Computed values

We ran r2SCAN+rVV10 on N4 W3 in R$\bar{3}$m, no. 166 and found that its magnetic moment is 0.00 μB/formula unit.
We ran r2SCAN+rVV10 on Br3 Cs2 Na1 in Pmmm, no. 47 and found that its total spin moment per formula unit is 0.00 μB.
We ran PBEsol on Cr1 Ni1 P1 in P$\bar{6}$2m, no. 189 and found that its total spin moment per formula unit is 1.11 μB.
We ran r2SCAN on Al1 Si1 Tc1 in I4mm, no. 107 and found that its net moment per formula unit is 0.00 μB.
When In2 Mg2 S4 Se1 in P$\bar{3}$m1, no. 164 is calculated with rev-vdW-DF2, the total spin moment per formula unit is 0.00 μB.
We ran r2SCAN+rVV10 on Ac2 Ce1 Rb3 Se6 in C2/m, no. 12 and found that its net moment is 1.00 μB per formula unit.
When A-site-ordered perovskite CaCu$_{3}$Ru$_{4}$O$_{12}$ is calculated with SCAN, the magnetic moment is 1.25 μB/formula unit.
We ran r2SCAN on Rb2TiO3 in P-1 and found that its magnetic moment is 0.00 μB/formula unit.
When Os1 P4 Si2 in Pc, no. 7 is calculated with SCAN, the net magnetic moment is 0.00 μB/formula unit.
When Bi2 O7 Sr2 in Imma, no. 74 is calculated with r2SCAN, the magnetic moment is 0.00 μB/formula unit.
When K3 Nb1 O8 in I$\bar{4}$2m, no. 121 is calculated with HSE06, the total magnetic moment is 0.00 μB/formula unit.
We ran r2SCAN on GdVWO6 in P312 and found that its net moment per formula unit is 5.00 μB.